Simulation summary

Ca$_{2}$Ti$_{3}$O$_{8}$ (space group C2/m), calcium interstitial (Ca$_{\mathrm{i}}$) by r2SCAN with HSE06 band edges (remark: further charges may be stable) -> (+/2+) defect level above the top of the valence band 3.65 eV, (+/2+) defect level below the bottom of the conduction band 0.77 eV
CaTiSi$_{2}$O$_{7}$ (space group C2) by r2SCAN shifted to the HSE06 gap -> n (E ∥ c, λ = 589 nm) 1.85, refractive index for 589 nm light polarised parallel to the b-axis 1.88, index of refraction for 589 nm light polarized perpendicular to the bc-plane 1.90